Q: What does PET-MAD-S 1.6+D3(BJ) (machine-learned potential) give for GaInSTe in P-3m1, trigonal (remark: without LO-TO splitting)?
A: The highest zone-center phonon is 290 cm-1.